calcite-type indium(III) borate, V_B center
functional: r2SCAN with HSE06 band edges
remark: further charges may be stable
transition level above valence band (-2/-3): 3.59 eV
transition level below conduction band (-2/-3): 1.12 eV

BaHOI [Pnma], Y substituting for Ba, 1 in 8
functional: DFT (r2SCAN)
lattice constant a: 8.053 Å
lattice constant b: 4.485 Å
lattice constant c: 11.03 Å
mean distance from the doped site to its 3 nearest neighbours: 2.264 Å
change in volume per atom: -2.165 %

CdHg4S5 [#119]
functional: r2SCAN+rVV10
shear modulus: 14 GPa
Young's modulus: 38 GPa

Ta2Si (ditantalum silicide) [#140], -1.5% isotropic strain within the (001) plane
functional: DFT (PBEsol)
remark: doubtful
energy relative to the unstrained cell: 8.028 meV/atom

Ti2VZn [#123]
functional: DFT (r2SCAN)
shear modulus: 52.5 GPa
Young's modulus: 137 GPa
Poisson ratio: 0.31
density: 5.61 g/cm³
hydrostatic bulk modulus: 120 GPa
universal anisotropy index: 1.9

Rh4Sc5Sn [#123], (110) surface plane, 6.7 Å thin film
functional: hybrid DFT (HSE06)
work function: 3.99 eV

SrNiF4 [Cmc21]
functional: r2SCAN+U and HSE06
elastic constant (C11): 194 GPa
elastic constant (C12): 45.8 GPa
elastic constant (C13): 70.1 GPa
elastic constant (C22): 94.2 GPa
elastic constant (C23): 50.1 GPa
elastic constant (C33): 108 GPa

Co4GaY [#191]
functional: DFT (r2SCAN)
nearest neighbours (Co–Co): 2.42 Å
nearest neighbours (Co–Ga): 2.52 Å
nearest neighbours (Y–Co): 2.75 Å

Mn2NbO12V3 [#1]
functional: r2SCAN+U
Neel temperature: 24 K
mean field temperature: 48 K
Curie Weiss temperature: 45 K
magnon bandwidth: 8.6 meV
fastest magnon speed: 0.40 km/s
slowest magnon speed: 0.13 km/s

PuRbS4Si [#2]
functional: hybrid DFT (HSE06)
calculated least direct gap: 2.89 eV

cubic BeS(110)/cubic SrTiO3(110) stack
functional: r2SCAN+rVV10 with HSE06 band edges
valence offset (film less substrate): 1.32 eV
conduction offset (film less substrate): 2.06 eV

B4Co4Sm [#86]
functional: DFT (r2SCAN)
elastic constant (C16): 25.6 GPa

Sr3NbN3 [P63/m]
functional: DFT (r2SCAN)
formation energy: -1.03 eV/atom

CaGe2La [#38], (001) surface plane
functional: RPBE
adsorption energy of OH by RPBE: -1.71 eV

F6MnSnTl2 [#148]
functional: r2SCAN+U
mean spins with what they induce (Mn): 5 μB

Al2GaTi [#139], (112) surface plane
functional: DFT (r2SCAN)
work function: 4.15 eV